Within DFT-r2SCAN, Y₄PdPtAl₂ (space group #25) (superlattice with 2/2 periodicity) is found to have an average bond length from Pd to its 2 closest atoms of 2.693 Å.